{"compound": "Li5Pt6P6", "space_group": "Im-3m, cubic", "method": "PBEsol, quasi-harmonic to first order", "average linear thermal expansion coefficient at 300 K (PBEsol) [ppm/°C]": 12.1, "average linear thermal expansion coefficient from 300 to 1000 K calculated with PBEsol [ppm/°C]": 13.0, "GGA-PBEsol mean Grüneisen coefficient at 300 K": 1.31, "(∂P/∂T)_V at 300 K from PBEsol [MPa/K]": 3.27}
{"compound": "SrCuPF", "space_group": "P4/nmm, tetragonal", "method": "DFT-r2SCAN", "magnetic moment [μB/atom]": 0.00}
{"compound": "Sr4H4I3Br", "space_group": "P4mm", "method": "r²SCAN+rVV10", "volume per atom [Å3/atom]": 24.7}
{"compound": "hcp lutecium", "system": "under an applied pressure of 2 GPa", "method": "DFT-PBE", "lowest zone-centre optic mode frequency (negative when imaginary) [1/cm]": 71.62}
{"compound": "CdBiO2Br", "space_group": "P2_1/m, monoclinic", "method": "DFT-PBEsol", "a-axis lattice constant [Å]": 6.364, "b [Å]": 4.183, "c-axis length [Å]": 7.581, "ρ [g/cc]": 7.231, "average nearest-neighbour interatomic distance [Å]": 2.278, "interaxial angle β in the conventional cell [°]": 99.54}
{"compound": "NbVF6", "space_group": "Fm-3m, cubic", "method": "DFT-PBE", "ρ [g/cc]": 3.25, "energy above the convex hull of competing phases [meV/atom]": 44, "E_coh [eV per atom]": 5.24, "DOS(EF) [per eV per atom]": 0.42}
{"compound": "CsTaOF4", "space_group": "C2/m, monoclinic", "method": "DFT-r2SCAN", "ρ [g/cc]": 5.46, "E_coh [eV per atom]": 5.54}
{"compound": "Al2Si2O7", "space_group": "P-1, triclinic", "system": "spin-unpolarized", "method": "DFT-r2SCAN", "ρ [g/cc]": 3.22, "E_coh [eV per atom]": 6.43, "lab value": "Al2Si2O7 (metakaolinite): density 2.6 g/cm³ (298 K)"}
{"compound": "L12 LuAl3", "method": "PET-OMat-S (machine-learned potential)", "lowest zone-centre optic mode frequency (negative when imaginary) [1/cm]": 181.1}
{"compound": "RhNiAg2", "space_group": "P4/mmm", "method": "DFT-PBEsol", "lowest zone-centre optic mode frequency (negative when imaginary) [1/cm]": 97.17}
{"compound": "dinickel boride (Ni2B)", "space_group": "I4/mcm, tetragonal", "method": "DFT-PBEsol", "density of states N(E) averaged over approximately EF ± 0.2 eV [states/eV per atom]": 0.604, "modulus of rigidity (Hill average) [GPa]": 112.5, "VRH-averaged elastic modulus E [GPa]": 297.6, "stiffness matrix element C11 [GPa]": 444.4, "stiffness matrix element C12 [GPa]": 232.2, "stiffness matrix element C13 [GPa]": 189.7}
{"compound": "L12 TiZn3", "space_group": "Pm-3m", "method": "DFT-PBEsol", "lowest zone-centre optic mode frequency (negative when imaginary) [1/cm]": 145.4, "e-ph coupling constant": 0.359, "300 K electron mean free path [nm]": 5.184}
{"compound": "CuAlO2–CuGaO2 alloy (50% CuGaO2) doped with Mg to 10^20.7 cm⁻³, grown at 700 °C, anion share 0.6, copper share 1 and a hydrogen partial pressure of 10^−2 bar, with a post-growth anneal at 600 °C", "method": "r²SCAN", "remark": "hydrogen from H2 or its compound with the anion, whichever gives it the lower chemical potential", "log10 of the free hole concentration p in cm⁻³": 19.04, "thermal ionisation energy of the acceptor [eV]": 0.497}
{"compound": "anti-PbCl2-type dicesium selenide", "system": "neutral cesium monovacancy (3-fold site), 24-atom host supercell", "method": "PBE+D3(BJ)", "remark": "doubtful", "net spin magnetic moment per cell [Bohr magnetons]": 0.482, "maximum atom-resolved spin moment [Bohr magnetons]": 0.027}
{"compound": "Al2O3: α-Al2O3 with 2 C, 1 O and 1 Si added, and 3 Al removed, in charge state +1, structure 89a0e3", "method": "PBEsol", "energy difference ΔE with respect to the starting configuration [eV]": -0.18}
{"compound": "Ga3P2N", "space_group": "P3m1", "method": "DFT-PBEsol", "modulus of rigidity (Hill average) [GPa]": 52.74, "VRH-averaged elastic modulus E [GPa]": 134.3, "stiffness matrix element C11 [GPa]": 166.8, "stiffness matrix element C12 [GPa]": 65.06, "stiffness matrix element C13 [GPa]": 52.67, "stiffness matrix element C33 [GPa]": 216.7}